Computed values

rhombohedral MgZnTi2O6 (R3) was studied in rigid-ion Morse (force field), where its cell volume V (hexagonal axes, 30 atoms) equals 313.9 Å³ and its volume per atom equals 10.46 Å³.

zinc-blende AlP (F-43m) was studied in LDA, where its unit-cell volume equals 161.4 Å³, its number of atoms in the cell equals 8 and its volume per atom equals 20.18 Å³.

Within HSE06, cubic Ni2Si (Fm-3m) is found to have a cell volume of 144.6 Å³, a number of formula units Z of 4 and a volume per atom of 12.05 Å³.

Within HSE06, MoW3O6 (R3) is found to have a unit-cell volume (hexagonal axes, 30 atoms) of 311.7 Å³.